Calculated properties

compound, functional, remark, result
film of cubic LuIr₂ (100) on tetragonal Sr₂TiO₄ (001), r²SCAN+rVV10 with HSE06 band edges, this method failed a lab check: a barrier's change between two metals on one substrate, n-type barrier height 0.17 eV; p-type barrier height 3.36 eV
Pa-3 CuS2(110) on R3c BiFeO3(11-20), r²SCAN+rVV10 with HSE06 band edges, this method failed a lab check: a barrier's change between two metals on one substrate, n-type barrier height 1.49 eV; p-type barrier height 1.89 eV
film of hexagonal Hf₅Al₃N (10-10) on cubic K₂Te (110), r²SCAN+rVV10 with HSE06 band edges, this method failed a lab check: a barrier's change between two metals on one substrate, n-type barrier height 0.09 eV; p-type barrier height 2.69 eV
Pd₅B₂/AlP (001), r²SCAN with HSE06 band edges, this method failed its lab check, n-type barrier height 0.90 eV; p-type barrier height 1.36 eV
film of cubic NdMg₂ (100) on tetragonal AlInAs₂ (100) [zincblende (110)], r²SCAN+rVV10 with HSE06 band edges, this method failed a lab check: a barrier's change between two metals on one substrate; 4f levels left out, n-type barrier height 0.47 eV; p-type barrier height 0.93 eV
film of orthorhombic Nb₂B₃ (010) on orthorhombic Cu₃PSe₄ (110), r²SCAN+rVV10 with HSE06 band edges, this method failed a lab check: a barrier's change between two metals on one substrate, n-type barrier height 0.65 eV; p-type barrier height 0.42 eV
Ir (001)/rutile-structured MgF₂ (110) interface, r²SCAN+rVV10 with HSE06 band edges, -, n-type barrier height 3.56 eV
film of trigonal Sb₂Te (0001) on orthorhombic InGaN₂ (010) [wurtzite (10-10)], r²SCAN+rVV10 with HSE06 band edges, this method failed a lab check: a barrier's change between two metals on one substrate, n-type barrier height 0.149 eV; p-type barrier height 1.45 eV